Compound & Space group & Method & Result \\
\hline
pyrite-type FeSe$_{2}$ & - & DFT-LDA & unit-cell volume (Z = 4) 179.5 Å³ \\
tetragonal ScHfV$_{2}$P$_{2}$ & I4mm & PET-OMAD-S (machine-learned potential) & unit-cell volume (12 atoms) 176.8 Å³; volume per atom 14.73 Å³ \\